Computed values

With r²SCAN, we obtain for monoclinic Na2 Np1 S4 Sn1 (#10) an absolute value of the spin moment μ_S at the Np site (SOC included) of 2.83 Bohr magnetons.

Calculations on Cs2YbF5 (C2/m) with r²SCAN yield an absolute value of the spin moment μ_S at the Yb site (SOC included) of 0.88 Bohr magnetons and a total m_s (with SOC) of 0.92 μB per formula unit.

Calculations on monoclinic Fe1 Sc2 Sn2 (#12) with r²SCAN yield an absolute value of the spin moment μ_S at the Fe site (SOC included) of 2.55 Bohr magnetons.

Calculations on cubic Ta1 Ti1 Zn4 (#216) with r²SCAN yield an absolute value of the spin moment μ_S at the Ti site (SOC included) of 0.76 Bohr magnetons and an absolute value of the spin moment μ_S at the Ta site (SOC included) of 0.47 Bohr magnetons.

With r²SCAN, we obtain for monoclinic Am1 Hf1 K1 O6 Zr1 (#8) an absolute value of the spin moment μ_S at the Am site (SOC included) of 5.26 Bohr magnetons and a total m_s (with SOC) of 5.85 μB per formula unit.

Calculations on Ba3MnUS6 (R-3c) with r2SCAN+rVV10 yield an absolute value of the spin moment μ_S at the Mn site (SOC included) of 4.28 Bohr magnetons and an absolute value of the spin moment μ_S at the U site (SOC included) of 1.70 Bohr magnetons.

With r2SCAN+rVV10, we obtain for rhombohedral Br6 Cs1 Pu1 (#166) an absolute value of the spin moment μ_S at the Pu site (SOC included) of 3.24 Bohr magnetons.

Calculations on tetragonal Cl10 Cs3 O1 Ta2 (#139) with r2SCAN+rVV10 yield an absolute value of the spin moment μ_S at the Ta site (SOC included) of 0.17 Bohr magnetons and a total m_s (with SOC) of 0.95 μB per formula unit.

Calculations on Ra2EuB6O12 (R-3) with r²SCAN yield an absolute value of the spin moment μ_S at the Eu site (SOC included) of 6.70 Bohr magnetons and a total m_s (with SOC) of 6.95 μB per formula unit.

With r²SCAN, we obtain for orthorhombic O6 Pt1 Rb1 W1 (#74) an absolute value of the spin moment μ_S at the Pt site (SOC included) of 0.04 Bohr magnetons and a total m_s (with SOC) of 0.04 μB per formula unit.

Calculations on Cs3NpCl8 (Cc) with r2SCAN+U yield an absolute value of the spin moment μ_S at the Np site (SOC included) of 2.05 Bohr magnetons and a total m_s (with SOC) of 1.88 μB per formula unit.

Calculations on tetragonal Cr1 Ir6 W1 (#123) with r²SCAN yield an absolute value of the spin moment μ_S at the W site (SOC included) of 0.18 Bohr magnetons, an absolute value of the spin moment μ_S at the Cr site (SOC included) of 2.64 Bohr magnetons and a total m_s (with SOC) of 2.20 μB per formula unit.

Calculations on cubic Br6 Cs2 Mg1 Pu1 (#225) with r2SCAN+rVV10 yield an absolute value of the spin moment μ_S at the Pu site (SOC included) of 5.34 Bohr magnetons and a total m_s (with SOC) of 5.86 μB per formula unit.

Calculations on AcPuTe2 (R-3m) with r2SCAN+rVV10 yield an absolute value of the spin moment μ_S at the Pu site (SOC included) of 5.18 Bohr magnetons and a total m_s (with SOC) of 5.68 μB per formula unit.

Calculations on Yb4Zr3O12 (P1) with r²SCAN yield an absolute value of the spin moment μ_S at the Yb site (SOC included) of 0.85 Bohr magnetons.

With r²SCAN, we obtain for rhombohedral Am6 O12 Te1 (#148) an absolute value of the spin moment μ_S at the Am site (SOC included) of 5.13 Bohr magnetons and a total m_s (with SOC) of 35.01 μB per formula unit.

Calculations on orthorhombic At5 Cs2 V1 (#42) with r2SCAN+rVV10 yield an absolute value of the spin moment μ_S at the V site (SOC included) of 2.15 Bohr magnetons.

With r2SCAN+U, we obtain for tetragonal Ni1 O6 Po1 Pt1 (#102) an absolute value of the spin moment μ_S at the Ni site (SOC included) of 1.64 Bohr magnetons.

Calculations on Ac2MgMnO6 (Fm-3m) with r2SCAN+U yield an absolute value of the spin moment μ_S at the Mn site (SOC included) of 2.56 Bohr magnetons.

Calculations on rhombohedral S8 Ti1 Tl3 U3 (#166) with r2SCAN+rVV10 yield an absolute value of the spin moment μ_S at the U site (SOC included) of 2.11 Bohr magnetons, an absolute value of the spin moment μ_S at the Ti site (SOC included) of 1.06 Bohr magnetons and a total m_s (with SOC) of 8.63 μB per formula unit.

With r2SCAN+rVV10, we obtain for monoclinic Ba8 Ga2 Pt1 (#12) an absolute value of the spin moment μ_S at the Ga site (SOC included) of 0.18 Bohr magnetons and a total m_s (with SOC) of 0.55 μB per formula unit.

Calculations on Tl3AgMn2Cl9 (P-3m1) with r2SCAN+U+rVV10 yield an absolute value of the spin moment μ_S at the Ag site (SOC included) of 0.19 Bohr magnetons, an absolute value of the spin moment μ_S at the Mn site (SOC included) of 4.27 Bohr magnetons and a total m_s (with SOC) of 9.00 μB per formula unit.

Calculations on tetragonal Cu1 Eu1 Fe1 O5 Ra1 (#99) with r2SCAN+U yield an absolute value of the spin moment μ_S at the Eu site (SOC included) of 5.99 Bohr magnetons, an absolute value of the spin moment μ_S at the Cu site (SOC included) of 0.59 Bohr magnetons and an absolute value of the spin moment μ_S at the Fe site (SOC included) of 3.70 Bohr magnetons.

Calculations on monoclinic K2 Pu1 Sc1 Te4 (#10) with r2SCAN+rVV10 yield an absolute value of the spin moment μ_S at the Pu site (SOC included) of 4.77 Bohr magnetons.